Computed values

Compound	Symmetry	Theory	Remark	Result
RbK4CuO2Se	P4/mmm	r²SCAN+rVV10 shifted to the HSE06 gap	-	calculated onset above band gap 0.41 eV; onset of direct absorption at 10 per μm 4.11 eV; direct absorption at 589 nm 0.00 per μm; efficiency of an ideal solar cell 0.5 μm thick by direct absorption 3.0 %
KSrZnF6	Imma	r²SCAN shifted to the HSE06 gap	-	calculated onset above band gap 0.02 eV; onset of direct absorption at 10 per μm 2.26 eV; efficiency of an ideal solar cell 0.5 μm thick by direct absorption 21.6 %
V3MoO6	R3	r²SCAN+U shifted to the HSE06 gap	-	calculated onset above band gap 0.21 eV; onset of direct absorption at 10 per μm 2.46 eV; direct absorption at 589 nm 0.90 per μm; efficiency of an ideal solar cell 0.5 μm thick by direct absorption 17.9 %
Rb2NiAs2	Cmcm	r²SCAN+rVV10 shifted to the HSE06 gap	-	calculated onset above band gap 0.41 eV; onset of direct absorption at 10 per μm 2.21 eV; direct absorption at 589 nm 1.8 per μm; efficiency of an ideal solar cell 0.5 μm thick by direct absorption 18.5 %
K5PdAuO2	P4/mmm	r²SCAN+rVV10 shifted to the HSE06 gap	-	calculated onset above band gap 0.07 eV; onset of direct absorption at 10 per μm 1.50 eV; direct absorption at 589 nm 4.4 per μm; efficiency of an ideal solar cell 0.5 μm thick by direct absorption 29.7 %
CsZnNpSe3	Cmcm	r²SCAN+rVV10 shifted to the HSE06 gap	-	calculated onset above band gap 0.11 eV; onset of direct absorption at 10 per μm 2.32 eV; direct absorption at 589 nm 5.1 per μm; efficiency of an ideal solar cell 0.5 μm thick by direct absorption 24.4 %
Sc2OSe2	C2/m	r²SCAN shifted to the HSE06 gap	-	calculated onset above band gap 0.62 eV; onset of direct absorption at 10 per μm 3.12 eV; direct absorption at 589 nm 0.00 per μm; efficiency of an ideal solar cell 0.5 μm thick by direct absorption 7.8 %
Cs2TlAg3Cl6	P4/mmm	r²SCAN+rVV10 shifted to the HSE06 gap	-	calculated onset above band gap 1.83 eV; onset of direct absorption at 10 per μm 4.30 eV; direct absorption at 589 nm 0.00 per μm; efficiency of an ideal solar cell 0.5 μm thick by direct absorption 0.5 %
CuRhF6	R-3	r²SCAN shifted to the HSE06 gap	-	calculated onset above band gap 0.00 eV; onset of direct absorption at 10 per μm 1.12 eV; direct absorption at 589 nm 47 per μm; efficiency of an ideal solar cell 0.5 μm thick by direct absorption 29.8 %
BiH4Cl	P21/m	r²SCAN+rVV10 shifted to the HSE06 gap	-	calculated onset above band gap 0.04 eV; efficiency of an ideal solar cell 0.5 μm thick by direct absorption 24.7 %
C18H14F2N2Si	P-1	r²SCAN+rVV10 shifted to the HSE06 gap	-	calculated onset above band gap 0.07 eV; onset of direct absorption at 10 per μm 3.01 eV; direct absorption at 589 nm 0.00 per μm; efficiency of an ideal solar cell 0.5 μm thick by direct absorption 4.3 %
NaBi2PaS6	R3	r²SCAN+rVV10 shifted to the HSE06 gap	-	calculated onset above band gap 0.25 eV; onset of direct absorption at 10 per μm 2.83 eV; direct absorption at 589 nm 0.00 per μm; efficiency of an ideal solar cell 0.5 μm thick by direct absorption 8.7 %
Na2CaSbH	P4/mmm	r²SCAN shifted to the HSE06 gap	-	calculated onset above band gap 1.05 eV; onset of direct absorption at 10 per μm 2.18 eV; direct absorption at 589 nm 0.00 per μm; efficiency of an ideal solar cell 0.5 μm thick by direct absorption 8.3 %
CaVMoO6	Cc	r²SCAN+U shifted to the HSE06 gap	-	calculated onset above band gap 0.05 eV; onset of direct absorption at 10 per μm 4.78 eV; direct absorption at 589 nm 0.00 per μm; efficiency of an ideal solar cell 0.5 μm thick by direct absorption 8.7 %
Na3Sr2TcO6	C2/m	r²SCAN shifted to the HSE06 gap	-	calculated onset above band gap 0.03 eV; onset of direct absorption at 10 per μm 1.93 eV; efficiency of an ideal solar cell 0.5 μm thick by direct absorption 8.0 %
Li3Co3CrO8	C2/m	r²SCAN+U shifted to the HSE06 gap	-	calculated onset above band gap 0.01 eV; onset of direct absorption at 10 per μm 1.95 eV; direct absorption at 589 nm 20 per μm; efficiency of an ideal solar cell 0.5 μm thick by direct absorption 25.9 %
CsMn2Br6	C2/m	r²SCAN+U+rVV10 shifted to the HSE06 gap	-	calculated onset above band gap 0.03 eV; onset of direct absorption at 10 per μm 0.65 eV; direct absorption at 589 nm 9.5 per μm; efficiency of an ideal solar cell 0.5 μm thick by direct absorption 15.3 %
Tl3Tm2SbS6	C2/m	r²SCAN+rVV10 shifted to the HSE06 gap	4f levels left out	calculated onset above band gap 0.41 eV; onset of direct absorption at 10 per μm 2.29 eV; direct absorption at 589 nm 7.2 per μm; efficiency of an ideal solar cell 0.5 μm thick by direct absorption 19.6 %
BaBi2US6	R-3	r²SCAN+rVV10 shifted to the HSE06 gap	-	calculated onset above band gap 0.18 eV; onset of direct absorption at 10 per μm 3.74 eV; direct absorption at 589 nm 0.00 per μm; efficiency of an ideal solar cell 0.5 μm thick by direct absorption 8.9 %
TlCoGaO4	Imma	r²SCAN+U shifted to the HSE06 gap	-	calculated onset above band gap 1.08 eV; onset of direct absorption at 10 per μm 3.25 eV; direct absorption at 589 nm 0.39 per μm; efficiency of an ideal solar cell 0.5 μm thick by direct absorption 10.6 %
Ba2AcIrO6	C2/m	r²SCAN shifted to the HSE06 gap	-	calculated onset above band gap 0.15 eV; onset of direct absorption at 10 per μm 2.46 eV; direct absorption at 589 nm 1.5 per μm; efficiency of an ideal solar cell 0.5 μm thick by direct absorption 21.4 %
MnTiV4O12	C2	r²SCAN+U shifted to the HSE06 gap	-	calculated onset above band gap 0.17 eV; onset of direct absorption at 10 per μm 3.03 eV; direct absorption at 589 nm 0.00 per μm; efficiency of an ideal solar cell 0.5 μm thick by direct absorption 14.8 %
C4H6NO5Rh	P21/c	r²SCAN+rVV10 shifted to the HSE06 gap	-	calculated onset above band gap 0.03 eV; onset of direct absorption at 10 per μm 2.86 eV; direct absorption at 589 nm 0.00 per μm; efficiency of an ideal solar cell 0.5 μm thick by direct absorption 10.7 %
LiTlMnBr6	P312	r²SCAN+U+rVV10 shifted to the HSE06 gap	-	calculated onset above band gap 0.26 eV; onset of direct absorption at 10 per μm 1.81 eV; direct absorption at 589 nm 14 per μm; efficiency of an ideal solar cell 0.5 μm thick by direct absorption 24.3 %
Hf2ZrAu4Sn4	I-42m	r²SCAN shifted to the HSE06 gap	-	calculated onset above band gap 0.68 eV; onset of direct absorption at 10 per μm 1.61 eV; direct absorption at 589 nm 67 per μm; efficiency of an ideal solar cell 0.5 μm thick by direct absorption 11.1 %
Pb3Y2Sn3S12	Pmc21	r²SCAN shifted to the HSE06 gap	-	calculated onset above band gap 0.53 eV; onset of direct absorption at 10 per μm 2.74 eV; direct absorption at 589 nm 2.6 per μm; efficiency of an ideal solar cell 0.5 μm thick by direct absorption 18.9 %
paraelectric hexagonal YMnO3	-	r²SCAN+U shifted to the HSE06 gap	-	calculated onset above band gap 0.22 eV; onset of direct absorption at 10 per μm 2.61 eV; direct absorption at 589 nm 0.00 per μm; efficiency of an ideal solar cell 0.5 μm thick by direct absorption 10.1 %
SrAg2GeSe4	I222	r²SCAN+rVV10 shifted to the HSE06 gap	-	calculated onset above band gap 1.22 eV; onset of direct absorption at 10 per μm 2.79 eV; direct absorption at 589 nm 1.4 per μm; efficiency of an ideal solar cell 0.5 μm thick by direct absorption 10.2 %
TaV(PO4)3	R3c	r²SCAN+U shifted to the HSE06 gap	-	calculated onset above band gap 0.22 eV; onset of direct absorption at 10 per μm 4.14 eV; direct absorption at 589 nm 0.00 per μm; efficiency of an ideal solar cell 0.5 μm thick by direct absorption 3.1 %
Li2IrF6	P42/mnm	r²SCAN shifted to the HSE06 gap	-	calculated onset above band gap 0.09 eV; onset of direct absorption at 10 per μm 5.32 eV; direct absorption at 589 nm 0.77 per μm; efficiency of an ideal solar cell 0.5 μm thick by direct absorption 10.0 %
V3OF5	C2/m	r²SCAN+U shifted to the HSE06 gap	-	calculated onset above band gap 0.00 eV; onset of direct absorption at 10 per μm 0.49 eV; direct absorption at 589 nm 0.31 per μm; efficiency of an ideal solar cell 0.5 μm thick by direct absorption 10.5 %
La3NdO4Se3	Amm2	r²SCAN shifted to the HSE06 gap	4f levels left out	calculated onset above band gap 0.06 eV; onset of direct absorption at 10 per μm 2.42 eV; direct absorption at 589 nm 0.00 per μm; efficiency of an ideal solar cell 0.5 μm thick by direct absorption 15.3 %